Calculated properties

Calculations on FeMn<sub>4</sub>Nb<sub>5</sub> (P4/mmm) with r2SCAN yield a shear modulus of 93.4 GPa, a Young's modulus of 245 GPa, a Poisson ratio of 0.31, a density of 8.61 g/cm³, a hydrostatic bulk modulus of 219 GPa and a universal anisotropy index of 0.48.

Calculations on MgCa<sub>3</sub>Ba<sub>4</sub>Si<sub>4</sub> (Pm) with r2SCAN yield a shear modulus of 20 GPa and a Young's modulus of 50 GPa.

With r2SCAN, we obtain for L12 Au<sub>3</sub>Li a shear modulus of 23.6 GPa, a Young's modulus of 66.1 GPa, a Poisson ratio of 0.40, a density of 15.2 g/cm³, a hydrostatic bulk modulus of 114 GPa and a universal anisotropy index of 0.67.

Calculations on MoZnO<sub>4</sub> (P2/c) with r2SCAN yield a shear modulus of 37.7 GPa, a Young's modulus of 104 GPa, a Poisson ratio of 0.38, a density of 5.72 g/cm³, a hydrostatic bulk modulus of 144 GPa and a universal anisotropy index of 4.7. Measurements on MoZnO4 (P-1) find a density of 4.34 g/cm³.

With r2SCAN, we obtain for Sr<sub>3</sub>PN (Pm-3m) a shear modulus of 43 GPa and a Young's modulus of 102 GPa.

Calculations on Be<sub>13</sub>Tb (Fm-3c) with r2SCAN yield a shear modulus of 132 GPa, a Young's modulus of 287 GPa, a Poisson ratio of 0.08, a density of 3.46 g/cm³, a hydrostatic bulk modulus of 114 GPa and a universal anisotropy index of 0.02. As measured, it has a density of 3.404 g/cm³ (X-ray density).

With r2SCAN, we obtain for MoV<sub>3</sub>Nb<sub>2</sub> (R-3m) a shear modulus of 71.0 GPa, a Young's modulus of 191 GPa, a Poisson ratio of 0.35, a density of 7.71 g/cm³, a hydrostatic bulk modulus of 207 GPa and a universal anisotropy index of 0.05.

With r2SCAN, we obtain for Sc<sub>5</sub>AsSe<sub>4</sub> (Immm) a shear modulus of 49 GPa and a Young's modulus of 124 GPa.